At the PET-OMat-S (machine-learned potential) level, tetragonal La$_2$CoO$_4$ [I4/mmm] (remark: without LO-TO splitting) shows a top zone-centre optical mode of 647 cm-1.
According to DFT-r2SCAN, Mg$_3$HgO$_4$ [Pmn2$_1$] (remark: signs depend on the cell's orientation) has an ionic part of the EO coefficient r$_{33}$ of 2.80 pm/V, an ionic part of the EO coefficient r$_{13}$ of -0.93 pm/V, an ionic part of the EO coefficient r$_{23}$ of -0.85 pm/V, an ionic part of the EO coefficient r$_{42}$ of -0.81 pm/V and an ionic part of the EO coefficient r$_{51}$ of -0.62 pm/V.
At the DFT-PBEsol level, σ-Ta$_2$Al (under uniaxial strain of +0.5% in the [100] direction) shows a calculated energy band gap of 0.00 eV. Measurements on unstrained Ta2Al (P42/mnm) find a band gap of 0 eV (metallic, no gap).
According to r2SCAN+rVV10, TlAgSnBr$_6$ [P$\bar{3}$1c] has a ΔE$_f$ of -0.70 eV per atom.